Formula & Space group & Method & Electrons per atom (filled shells, Pd 4d) & Band centre from the Fermi level (filled shells, Pd 4d) [eV] \\
\hline
intermetallic LiPd6Be5 & Immm, #71 & DFT (r2SCAN) & 9.2 & -4.06 \\